Calculated properties

beta-PbO₂ [No. 136] | r²SCAN | energy of formation: -0.96 eV per atom [lab value: formation enthalpy -0.957 eV/atom (rutile, 298 K)]
tetragonal ordered CuIn₀.₅Al₀.₅S₂ [No. 82] | PBEsol, with HSE06's band energies | acoustic phonons' share of the electrons' resistance, to the nearest 5%: 5 % | momentum relaxation time of electrons: 78 fs | electron mobility from full matrix elements, along the best axis: 620 cm²/(V s) | size of the Seebeck coefficient with 10¹⁸ electrons per cm³, by that model: 260 μV/K | electrons' density-of-states mass on HSE06's bands: 0.22 mₑ | electron mobility in the basal plane, where the crystal is tetragonal, trigonal or hexagonal: 620 cm²/(V s)
ScNi2 on AlGaN2(0001) | r²SCAN | interface energy: 0.30 J/m²
tetragonal Sr₂Ni₃IrSn₄ [No. 115] | r²SCAN | states at the Fermi level: 0.46 per eV per atom
rhombohedral CsCl₃ [No. 166] | r2SCAN+rVV10 shifted to the HSE06 gap | refractive index at long wavelengths: 1.95 | electronic permittivity: 3.79 | refractive index at 589 nm: 2.04 | birefringence at long wavelengths: 0.889 | birefringence at 589 nm: 1.061 | onset of direct absorption at 1 per μm: 3.97 eV
monoclinic In₂BiO₅ [No. 15] | PBEsol | volume: 14.2 Å³ per atom
B2 IrAl [No. 221] | WC | density of states within about 0.4 eV of the Fermi level: 0.366 states/eV per atom
monoclinic Rb₃La₂PuS₆ [No. 12] | r2SCAN+rVV10 | electron mass (at 3° from the normal to the bc plane): 20 m_e | electron mass (along b): 38 m_e
(110) tetragonal Ti₅Mo₃ surface [No. 123], 11.2 Å film | HSE06 | calculated band gap: 0.00 eV [lab value: bulk Ti0.625Mo0.375 (alloy, bcc, Im-3m): band gap 0 eV (a metal, no gap)]
CrMnCo2 [P4/mmm] | r²SCAN | mean interband ε2 from 800 to 2500 nm: 24
Hf2Pt2Cu2InAl [P-4m2] | r²SCAN | field gradient Vzz (Cu): 0.93 ×10²¹ V/m² | field gradient's asymmetry (Cu): 0.55 | quadrupole coupling size (Cu): 4.93 MHz | highest NQR line (Cu): 2.59 MHz | field gradient Vzz (In): 0.64 ×10²¹ V/m² | field gradient's asymmetry (In): 0.00
orthorhombic Ba₃SnS₄ [No. 25] | r2SCAN+rVV10 shifted to the HSE06 gap | calculated onset above band gap: 0.01 eV | onset of direct absorption at 10 per μm: 3.05 eV | direct absorption at 589 nm: 4.5 per μm | efficiency of an ideal solar cell 0.5 μm thick by direct absorption: 32.3 %
CdMnSnCl6 [P-31c] | r2SCAN+U+rVV10 | net moment: 0.00 μB per atom
monoclinic MgCd₅S₄TeSe [No. 8] | WC | energy of mixing from MgCd5S4Te2 and MgCd5S4Se2 in the Cm structure: 3.921 meV/atom
triclinic HfZr₃O₈ [No. 2] | r²SCAN | strongest infrared line: 312 cm-1 | strongest infrared line's intensity: 2888 km/mol | total infrared intensity: 14438 km/mol | highest polar longitudinal frequency: 805 cm-1
AmVO4 [Fddd] | r²SCAN | hole mass (along a): 13 m_e | hole mass (along c): 30 m_e
(111) tetragonal GdYH₂O₂ surface [No. 122] | r²SCAN (remark: may be polar) | surface energy: 1.27 J/m²
monoclinic Cs₂Pr₂ThTe₆ [No. 12] | r2SCAN+rVV10 shifted to the HSE06 gap (remark: 4f levels left out) | calculated onset above band gap: 0.54 eV | onset of direct absorption at 10 per μm: 2.68 eV | direct absorption at 589 nm: 0.00 per μm | efficiency of an ideal solar cell 0.5 μm thick by direct absorption: 8.8 %
DyNiB4 [I4/mmm] | r²SCAN | energy of formation: -0.65 eV per atom
Mg2HfTiN4 [P2/m] | HSE06 + spin-orbit coupling | undoped conductivity over relaxation time (best conducting, 900 K): 0.00069 ×10¹⁸ per Ω m s | undoped conductivity over relaxation time (second, 900 K): 0.00066 ×10¹⁸ per Ω m s | undoped conductivity over relaxation time (third, 900 K): 0.00045 ×10¹⁸ per Ω m s
triclinic C₁₃H₉BrN₂ [No. 2] | r2SCAN+rVV10 shifted to the HSE06 gap | refractive index at 589 nm (at 3° from a): 1.60 | refractive index at 589 nm (nearly perpendicular to the ab plane): 2.05 | refractive index at 589 nm (nearly perpendicular to the ac plane): 3.34
orthorhombic C₂N₂Se [No. 64], at 6 GPa | r2SCAN+D3(BJ) | lattice constant a: 8.792 Å | lattice constant b: 6.606 Å | lattice constant c: 10.79 Å | density: 2.777 g/cm³ | mean distance to the nearest neighbour: 1.288 Å | shortest distance from Se to its first shell of neighbours: 1.839 Å
cubic Sr₃Rh₄Bi₄ [No. 217] | r2SCAN+rVV10 | states at the Fermi level: 0.42 per eV per atom
Sc2Pd3Cu [P-3m1] | r²SCAN | energy of formation: -0.72 eV per atom